r2SCAN meta-GGA gives Cs2Sr2(CO3)3 (space group I213) a phonon free energy at 50 K of 87 meV/atom, a phonon free energy at 100 K of 84 meV/atom, a phonon free energy at 200 K of 68 meV/atom, a phonon free energy at 298 K of 45 meV/atom, a phonon free energy at 600 K of -58 meV/atom and a phonon free energy at 1000 K of -245 meV/atom.
r2SCAN meta-GGA predicts that platinum digermanide (PtGe2) (space group No. 58) has a phonon free energy at 50 K of 27 meV/atom, a phonon free energy at 100 K of 23 meV/atom, a phonon free energy at 200 K of 2 meV/atom, a phonon free energy at 298 K of -30 meV/atom, a phonon free energy at 600 K of -172 meV/atom and a phonon free energy at 1000 K of -419 meV/atom.